Calculated properties

Crystal  Symmetry  Method  Result
ZrGa₃  No. 139  SevenNet-l3i5 (machine-learned potential)  conventional cell volume (Z = 2) 141.2 Å³
Cd₃GeS₃Te  No. 38  r2SCAN  volume of the conventional unit cell (16 atoms) 421.8 Å³; volume per atom 26.37 Å³
Hg₃SSe₂  No. 156  r2SCAN  cell volume V (12 atoms) 342.2 Å³
KMgP  P4/nmm  PET-OMAD-S (machine-learned potential)  conventional cell volume 147.0 Å³; number of formula units Z 2
LiInS₂  No. 115  PBEsol  cell volume V (4 atoms) 89.01 Å³
TlPbI3  Cmcm  PET-MAD-S 1.6 (machine-learned potential)  volume of the unit cell (Z = 4) 844.3 Å³
Sc₂GaAl₂Sb₅  No. 9  PET-OMat-S+D3(BJ) (machine-learned potential)  unit cell volume (40 atoms) 1245 Å³
RuNiCuAl₃  No. 99  MACE-MPA-0 (machine-learned potential)  volume of the unit cell 77.73 Å³; number of atoms in the cell 6